- tetragonal PtGd2BaO5 in P4/mbm, tetragonal: DFT (PBE) magnetic moment 0.00 μB per formula unit
- tetragonal lutetium tantalate in I41md, tetragonal: hybrid DFT (HSE06) magnetic moment 0.00 μB per formula unit
- orthorhombic Co3Ta in Fmmm, orthorhombic: MGGAC (remark: another spin order may be lower) magnetic moment 3.28 μB per formula unit
- trigonal Ta2AgKN4 in P-3m1, trigonal: hybrid DFT (HSE06) magnetic moment 0.00 μB per formula unit
- Ti2NbVO8 in Imm2: hybrid DFT (HSE06) (remark: another spin order may be lower) magnetic moment 2.00 μB per formula unit
- tetragonal In3Pt12Ni in P4/mmm, tetragonal: DFT (r2SCAN) magnetic moment 0.00 μB per formula unit
- rhombohedral Pt2RbS3 in R-3m, rhombohedral: hybrid DFT (HSE06) magnetic moment 0.00 μB per formula unit
- monoclinic Ga3AuO6 in P2/m, monoclinic: DFT (r2SCAN) magnetic moment 0.00 μB per formula unit
- trigonal Fe2SrF6 in P-31m, trigonal: DFT (PBEsol) (remark: another spin order may be lower) magnetic moment 8.00 μB per formula unit
- monoclinic AgP2VSe6 in C2, monoclinic: DFT (PBE) magnetic moment 2.0 μB per formula unit
- trigonal CoAl2 in P-3m1, trigonal: AM05 magnetic moment 0.26 μB per formula unit
- orthorhombic molybdenum tribromide in Pmmn, orthorhombic: DFT-LDA magnetic moment 0.00 μB per formula unit
- orthorhombic PdLi2Cl6 in Pnnm, orthorhombic: HSE06+D3 magnetic moment 0.00 μB per formula unit
- Sc2HfSe4 in C2/m: DFT (r2SCAN) magnetic moment 0.00 μB per formula unit
- orthorhombic Hf2MgN3 in Immm, orthorhombic: DFT (r2SCAN) magnetic moment 0.00 μB per formula unit
- anti-K2NiF4-type K4OBr2: r²SCAN+rVV10 magnetic moment 0.00 μB per formula unit
- rhombohedral Bi2TeF4 in R3m, rhombohedral: rev-vdW-DF2 magnetic moment 0.00 μB per formula unit
- Ca4Ga3Al3O12Te in P-43n: DFT (r2SCAN) magnetic moment 0.00 μB per formula unit
- cubic RhTe3 in Im-3, cubic: DFT (r2SCAN) magnetic moment 0.00 μB per formula unit
- Co11Si5 in Pm-3m: DFT (PBEsol) (remark: another spin order may be lower) magnetic moment 11.20 μB per formula unit
- trigonal GaNiSi2 in P3m1, trigonal: r²SCAN+rVV10 magnetic moment 0.00 μB per formula unit
- Mn4Co3O8 in C2/m: DFT (r2SCAN) (remark: another spin order may be lower) magnetic moment 5.00 μB per formula unit
- cubic ZnNiCoSc in F-43m, cubic: DFT (r2SCAN) magnetic moment 0.00 μB per formula unit
- double perovskite CrMn2SbO6: r²SCAN+U+rVV10 magnetic moment 0.00 μB per formula unit
- OsO2 in P42/mnm: DFT (PBE) magnetic moment 0.00 μB per formula unit
- orthorhombic CoNi3Se2S2 in Cmm2, orthorhombic: DFT (r2SCAN) magnetic moment 1.5 μB per formula unit
- CoCu7 in P-6m2: OFR2 (remark: another spin order may be lower) magnetic moment 1.34 μB per formula unit
- MgAl2SnP4 in I-4: DFT (r2SCAN) magnetic moment 0.00 μB per formula unit
- orthorhombic Mo3Co in Immm, orthorhombic: DFT (r2SCAN) (remark: another spin order may be lower) magnetic moment 2.14 μB per formula unit
- hexagonal LaB2 in P6/mmm, hexagonal: DFT (r2SCAN) magnetic moment 0.00 μB per formula unit
- trigonal Zn2BaSb2 in P-3m1, trigonal: DFT (r2SCAN) magnetic moment 0.00 μB per formula unit
- TiVO4 in Pmn21: rVV10+U magnetic moment 1.00 μB per formula unit